First-principles data

1. MgZn₅Te₆ (space group Cm, #8): GGA-PBE unit-cell volume 729.0 Å³, number of formula units Z 2
2. V₄O₇ (space group P1̄, #2): SCAN unit-cell volume 220.0 Å³, number of formula units Z 2
3. Ca7La (space group Im-3m): r2SCAN meta-GGA volume of the unit cell (Z = 2) 674.2 Å³, volume per atom 42.14 Å³
4. In3VO7 (space group R3m): r2SCAN meta-GGA unit cell volume (hexagonal axes, Z = 3) 489.2 Å³
5. Na₂ZnNiO₄ (space group P2/c, #13): r²SCAN+U unit cell volume 160.5 Å³, number of atoms in the cell 16
6. CaNiAuSi₂ (space group I4̄m2, #119): MS-B86bl cell volume V 170.8 Å³, number of atoms in the cell 10, volume per atom 17.08 Å³
7. CoO (space group I-4m2): GGA-PBE unit cell volume 45.62 Å³, number of atoms in the cell 4
8. elpasolite K₂LiAlH₆: r2SCAN meta-GGA unit-cell volume (40 atoms) 470.8 Å³
9. TmFe₂Al (space group Pmma, #51): r2SCAN meta-GGA unit cell volume (Z = 2) 133.9 Å³
10. Na₃VS₃Se (space group R3m, #160): vdW-DF3-opt1 unit cell volume (hexagonal axes) 940.6 Å³, number of formula units Z 3
11. Y₃PSb₂ (space group Fmmm, #69): GGA-PBEsol unit-cell volume 633.4 Å³, number of formula units Z 4
12. LiRh₂As (space group Fm3̄m, #225): r2SCAN meta-GGA volume of the unit cell (16 atoms) 203.0 Å³, volume per atom 12.69 Å³
13. Sn₃As₂ (space group Pn3̄m, #224): PET-OMat-S (machine-learned potential) volume of the unit cell 315.8 Å³, number of atoms in the cell 10
14. K₄NiP₂S₈ (space group P1̄, #2): HSE06 hybrid DFT unit cell volume (Z = 1) 407.1 Å³
15. RhTeCl (space group Pmmn): r²SCAN+D4 unit cell volume 140.5 Å³, number of atoms in the cell 6
16. Sn₃SeS (space group Cmcm, #63): HSE06 hybrid DFT volume of the unit cell 528.5 Å³, number of atoms in the cell 20, volume per atom 26.42 Å³
17. Zn₄BiSe₂Cl (space group I4/mmm, #139): GGA-PBEsol unit cell volume (16 atoms) 318.9 Å³
18. Ba₂MnMoO₆ (space group Fm3̄m, #225): MACE-MPA-0+D3(BJ) (machine-learned potential) unit cell volume (Z = 4) 566.9 Å³, volume per atom 14.17 Å³
19. NiPtCu₁₂ (space group P1̄, #2): r2SCAN meta-GGA unit cell volume 163.6 Å³, number of formula units Z 1, volume per atom 11.68 Å³
20. Ni₂AgCu₂Al₅ (space group C2/m, #12): EAM (force field) (remark: doubtful: it relaxed to a cell whose proportions differ from the given one's by over 8%) unit cell volume 318.5 Å³, number of formula units Z 2, volume per atom 15.93 Å³
21. In2Al2BAs3P2 (space group Cm): HSE06 hybrid DFT volume of the unit cell (Z = 2) 431.2 Å³
22. MgCdZnO₃ (space group P3m1, #156): r2SCAN meta-GGA cell volume 79.55 Å³, number of atoms in the cell 6, volume per atom 13.26 Å³
23. Mn₂Nb₃VO₁₂ (space group Pc, #7): r²SCAN+U cell volume V (Z = 2) 410.4 Å³
24. TlNpVBr₆ (space group P3̄1c, #163): r²SCAN+U+rVV10 unit cell volume 619.0 Å³, number of atoms in the cell 18